- PdPt2CdIn2 (Cmmm, No. 65): r2SCAN+rVV10 volume of the conventional unit cell 241.3 Å³, number of formula units Z 2